DFT results

r2SCAN meta-GGA run on LaCu2As2O4Se2 (C2/m, monoclinic) finished: unscreened free-carrier plasma energy ħω_p = 1.72 eV, minimum unscreened plasma energy over polarizations = 0.09 eV, ħω of the lowest plasmon = 0.89 eV, transparency window width above the plasmon energy = 0.84 eV, absorptance averaged over the solar spectrum in the opaque limit = 74 %
HSE06 with spin–orbit coupling run on barium copper sulfur fluoride (P4/nmm, tetragonal), electrons finished: Seebeck coefficient at 300 K and a carrier concentration of 1e+18 cm⁻³ = -429 μV K⁻¹, Seebeck coefficient at 300 K and a carrier concentration of 1e+19 cm⁻³ = -236 μV K⁻¹, Seebeck coefficient at 300 K and a carrier concentration of 1e+20 cm⁻³ = -81 μV K⁻¹
r2SCAN meta-GGA run on Ru5Sn7 (I4mm, tetragonal) (remark: metallic, and in good metals electrons carry most of the heat) finished: Pugh's ratio B/G = 2.52, longitudinal wave velocity = 4.81 km s⁻¹, shear wave velocity = 2.45 km s⁻¹, mean sound speed = 2.75 km s⁻¹, Debye temperature θD = 303 K, minimum lattice thermal conductivity κ_min = 0.74 W m⁻¹ K⁻¹
MACE-MPA-0 (machine-learned potential) run on TiMn2Ga (Fm-3m, cubic), +1.2% (001) biaxial strain finished: min. optical phonon freq. at Γ (imag. as negative) = 192.8 cm^-1
r²SCAN+rVV10 run on dibromodichlorosilane (P21/c, monoclinic) finished: formation energy = -1.19 eV/atom
r2SCAN meta-GGA run on CuMgSi2O6 (C2/c) finished: conduction-band effective mass at 3° from the normal to the (001) plane = 46 mₑ, electron effective mass me* along the b direction = 47 mₑ
HSE06 hybrid DFT run on PbHg2ZnTe4 (R3m, rhombohedral), same cell size and shape as CdHg2ZnTe4 finished: theoretical smallest direct gap = 1.096 eV
r2SCAN meta-GGA run on V5Ge3 (I4/mcm, tetragonal) (remark: The state that began with all its spins parallel has lost its moments, and lies 20 meV per spin above this order in r2SCAN, which is far less than parallel spins do in the model. So its spins don't follow the model, and none of these values can be relied on) finished: antiferromagnetic ordering temperature = 424 K, mean-field ordering temperature = 660 K, paramagnetic Curie–Weiss temperature = -933 K, magnon bandwidth = 507 meV, fastest spin-wave speed = 180 km s⁻¹
HSE06 hybrid DFT run on NbVC2 (Pmmn, orthorhombic), 4/4 superlattice finished: near-Fermi-level density of states (DOS, window half-width ≈ 0.4 eV) = 0.380 states/eV per atom
DFT (PBEsol) run on HgZnSSe (R3m, rhombohedral), -1.5% (0001) biaxial strain finished: strain perpendicular to the (0001) plane = 1.168 %
r²SCAN+rVV10 run on RbKFe2P2 (P4mm) finished: formation energy = -0.43 eV/atom
r2SCAN meta-GGA run on Sr2La6Cu3TiO16 (Cmmm, orthorhombic) finished: antiferromagnetic ordering temperature = 132 K, mean-field ordering temperature = 420 K, paramagnetic Curie–Weiss temperature = -168 K, magnon bandwidth = 543 meV, fastest spin-wave speed = 73 km s⁻¹, slowest spin-wave velocity vsw = 1.7 km s⁻¹